compound  symmetry  case  theory  result
CsGaCdBr6  P312, no. 149  -  HSE  min. optical phonon freq. at Γ (imag. as negative) 34.70 cm^-1
Sr2Bi2O7  Imma, no. 74  +1% (010) biaxial strain, out-of-plane dimension fixed  HSE  min. optical phonon freq. at Γ (imag. as negative) 46.77 cm^-1
BiSeO  I4/mmm  -  GGA-PBEsol  min. optical phonon freq. at Γ (imag. as negative) 53.09 cm^-1
NbPd2  Immm, no. 71  -  DFT-LDA  min. optical phonon freq. at Γ (imag. as negative) 140.9 cm^-1
InGa4Al2As7  R3m, no. 160  -  GGA-PBEsol  min. optical phonon freq. at Γ (imag. as negative) 31.68 cm^-1; mean κ_lat (T = 300 K) 17.23 W/m·K; average κ_L at 300 K (isotopically pure) 17.39 W/m·K
Al2B2P3As  P3m1, no. 156  -  DFT-LDA  min. optical phonon freq. at Γ (imag. as negative) 61.71 cm^-1
V5Cu  Cmmm, no. 65  -  PET-OMAD-S (machine-learned potential)  min. optical phonon freq. at Γ (imag. as negative) 134.1 cm^-1
B19 WIr  -  (001) in-plane biaxial strain of -0.8%  HSE  min. optical phonon freq. at Γ (imag. as negative) 86.73 cm^-1
La2FeCoO6  R-3, no. 148  -  r²SCAN  min. optical phonon freq. at Γ (imag. as negative) 54.73 cm^-1
Ge3Si3C2  R3m, no. 160  -  GGA-PBEsol  min. optical phonon freq. at Γ (imag. as negative) 60.26 cm^-1
VCo2  Immm, no. 71  -  PET-OMat-S (machine-learned potential)  min. optical phonon freq. at Γ (imag. as negative) 145.8 cm^-1
LuVN2  P63/mmc, no. 194  -  r²SCAN  min. optical phonon freq. at Γ (imag. as negative) 79.49 cm^-1
Na2MgGeTe4  I-42m, no. 121  -  GGA-PBEsol  min. optical phonon freq. at Γ (imag. as negative) 47.96 cm^-1
Cu2CdSiS2Te2  C2, no. 5  -  BEEF-vdW  min. optical phonon freq. at Γ (imag. as negative) 46.85 cm^-1
MnFe2Co3  P4/mmm  -  MEAM (force field)  min. optical phonon freq. at Γ (imag. as negative) 145.8 cm^-1
GeSiC  Imm2  -  PET-OMAD-S (machine-learned potential)  min. optical phonon freq. at Γ (imag. as negative) 151.1 cm^-1
Nb6CN2  P-31m, no. 162  -  GGA-PBEsol  min. optical phonon freq. at Γ (imag. as negative) 158.0 cm^-1; phonon-limited in-plane resistivity ρ_ab at 300 K 26.09 μΩ cm; phonon resistivity ρ_ph parallel to c at T = 300 K 21.53 μΩ cm; EPC constant λ 0.316; conduction-electron mean free path at 300 K 7.257 nm
Ti3HfZn4  P4/mmm, no. 123  -  MACE-MPA-0 (machine-learned potential)  min. optical phonon freq. at Γ (imag. as negative) 78.99 cm^-1
Ti2Pt2NiCuAl2  P-4m2  -  r²SCAN  min. optical phonon freq. at Γ (imag. as negative) 22.07 cm^-1
Zn5S2SeTe2  R3m  +0.5% uniaxial strain along [1-100]  GGA-PBEsol  min. optical phonon freq. at Γ (imag. as negative) 32.86 cm^-1
Ti4Fe  I4/m, no. 87  (001) in-plane biaxial strain of +1.6%  EAM (force field)  min. optical phonon freq. at Γ (imag. as negative) 138.1 cm^-1
CoPtCu10  C2/m, no. 12  external pressure of 1.5 GPa  GGA-PBEsol  min. optical phonon freq. at Γ (imag. as negative) 98.84 cm^-1
Gd2MnFe2  Immm  at 7.5 GPa  PET-OMat-S (machine-learned potential)  min. optical phonon freq. at Γ (imag. as negative) 99.95 cm^-1
LaPdZnGe2  I-4m2, no. 119  (110) in-plane biaxial strain of +2%  r²SCAN  min. optical phonon freq. at Γ (imag. as negative) 29.56 cm^-1
Na2In2SeTe3  C2, no. 5  -  optPBE-vdW  min. optical phonon freq. at Γ (imag. as negative) 31.86 cm^-1
scheelite hafnium germanate  -  +2.4% strain along [100], no Poisson relaxation  GGA-PBEsol  min. optical phonon freq. at Γ (imag. as negative) 132.1 cm^-1; mean clamped-ion dielectric constant 4.806; orientationally averaged refractive index in the long-wavelength limit 2.192
Pt2Zn2Si  P-3m1  -  SevenNet-0 (machine-learned potential)  min. optical phonon freq. at Γ (imag. as negative) 86.46 cm^-1
CdMg3TeSSe2  Amm2, no. 38  -  SevenNet-0 (machine-learned potential)  min. optical phonon freq. at Γ (imag. as negative) 42.23 cm^-1
Na2MoO2S2  C2/c, no. 15  -  r²SCAN  min. optical phonon freq. at Γ (imag. as negative) 42.55 cm^-1
HfPd3Zn2  P4/mmm  -  GGA-PBEsol  min. optical phonon freq. at Γ (imag. as negative) 73.02 cm^-1
Hf4GeSn3  P-43m, no. 215  -  HSE  min. optical phonon freq. at Γ (imag. as negative) 12.30 cm^-1
Pd2In3  P-3m1, no. 164  uniaxially strained by +2% along [11-20]  GGA-PBEsol  min. optical phonon freq. at Γ (imag. as negative) 89.00 cm^-1